{"formula": "body-centered cubic vanadium metal", "xc": "DFT (LDA)", "bulk modulus [GPa]": 211, "lab value": "bulk modulus = 155 GPa (298 K)"}